Calculated properties

TmAuGe (P6_3mc, #186)
functional: r2SCAN meta-GGA
remark: metallic, and in good metals electrons carry most of the heat
bulk over shear modulus: 2.08
longitudinal sound speed: 3.81 km/s
transverse sound speed: 2.06 km/s
mean sound speed: 2.30 km/s
Debye temperature: 252 K
minimum lattice thermal conductivity: 0.60 W/(m K)

ZrSc3N4 (Pm-3m), P substituting for N (next to 6 Sc), 1 in 16
functional: revTPSS
density of states within about 0.4 eV of the Fermi level: 0.156 states/eV per atom

C7H8CuN4S2 (P-1, #2)
functional: r2SCAN+rVV10
electrons per atom (filled shells, H 1s): 0.6
band centre from the valence band top (filled shells, H 1s): -6.83 eV
electrons per atom (filled shells, S 3p): 4.6
band centre from the valence band top (filled shells, S 3p): -2.44 eV

SrZrN2 (R-3m, #166)
functional: r2SCAN meta-GGA
formation energy: -1.6 eV per atom

Zr2V3Fe (P6_3/mmc, #194)
functional: r2SCAN meta-GGA
net magnetic moment: 0.0 μB per atom

Sr2Mn(CO3)F5 (P2_1/c, #14)
functional: r2SCAN+U
energy above hull: 10 meV/atom
density: 3.96 g/cm³

indium vanadate (I4_1/a, #88)
functional: HSE06 hybrid DFT
theoretical band gap: 3.1 eV

chalcopyrite magnesium germanium phosphide
functional: r2SCAN with spin-orbit coupling
share of Rashba's pattern in the conduction edge's spins in r2SCAN: 0.00 %
share of the conduction edge's spins on one axis in r2SCAN: 50 %
overall share of the conduction edge's spins on one axis in r2SCAN: 50 %
valley splitting of the valence edge in r2SCAN: 0.000 meV

Ca5MgTe6 (C2/m, #12)
functional: HSE06 hybrid DFT
remark: doubtful
mean electron effective mass: 0.35 electron masses

KTl5Cl6 (C2/m)
functional: r2SCAN with spin–orbit coupling
valence spin splitting: 0.00 meV
valence spin splitting coefficient α: 0.00 eV Å
conduction spin splitting: 0.00 meV
conduction spin splitting coefficient α: 0.00 eV Å

Li(110) deposited on Mo2B(101)
functional: r2SCAN+rVV10
work of separation: 2.41 J/m²
work of adhesion (at most twice the metal's surface energy): 1.10 J/m²
contact angle: 0 degrees
spacing: 1.69 Å

FePt3Ni3 (R3m)
functional: r2SCAN meta-GGA
lattice constant a: 2.676 Å
lattice constant c: 44.61 Å
density: 14.72 g/cm³
mean distance to the nearest neighbour: 2.530 Å
shortest distance between two atoms: 2.439 Å

CuInGeSe4 (I-4, #82), Cu monovacancy (V_Cu)
functional: a hydrogen-like model (on r2SCAN's band mass)
remark: a hydrogen-like estimate
defect's acceptor level by HSE06, above the valence-band top: 0.08 eV
defect's deepest level by HSE06, from the nearer band edge: 0.08 eV

MgTiCuZn (F-43m, #216), at 20 GPa
functional: r2SCAN meta-GGA
lowest optical phonon at the zone centre (negative if imaginary): 169.2 cm⁻¹

ReBrCl6 (C2/c, #15)
functional: r2SCAN+rVV10
nearest neighbours (Re–Cl): 2.28 Å
nearest neighbours (Br–Cl): 2.41 Å

CaFeSn(PO4)3 (R3c, #161)
functional: r2SCAN+U
remark: without LO-TO splitting
highest zone-center phonon frequency: 1221 cm⁻¹